With r2SCAN+rVV10, we obtain for the (100) surface of MgCd3Se4 (P-43m) a γ_surf of 0.60 J/m2.
Calculations on NbCoNiAl (F-43m) with PBEsol yield a cell length a of 5.902 Å, a volumetric mass density of 7.673 g/cm^3, an average distance from each atom to its closest neighbor of 2.556 Å, a min. Ni–1NN distance of 2.556 Å and a longest center-to-vertex distance in the Ni coordination polyhedron of 2.556 Å.
With HSE06, we obtain for Tl2Se3 (C2/c) a theoretical band-gap energy of 1.07 eV.
Calculations on Ga2Te3 (Imm2) with r²SCAN yield a refractive index for light polarized along the a axis of 3.122, a refractive index for light polarized along the b axis of 3.103 and a refractive index n_c (E ∥ c) of 3.098.
With WC, we obtain for YAuZn2Ge (I4mm) a mean atomic volume of 18.4 A^3/atom.
With r²SCAN, we obtain for BaSbS2F (P4/nmm) an E_above_hull of 96 meV per atom, a cohesive energy E_c of 4.16 eV atom⁻¹, a volumetric mass density of 4.73 g/cm^3 and a formation energy with SOC of -1.881 eV atom⁻¹.
With r²SCAN, we obtain for ScPd5 (P-62m) a ΔE_f of -0.59 eV atom⁻¹.
With r²SCAN, we obtain for Cu3TiTe2S2 (Cmm2) an interband imaginary permittivity ε″ at 3 eV of 8.0 and an interband imaginary permittivity ε″ at 5 eV of 4.6.